| formula | symmetry | functional | incompressibility [GPa] |
|---|---|---|---|
| CuAg4Al | #6 | PET-MAD-S 1.6 (machine-learned potential) | 94 |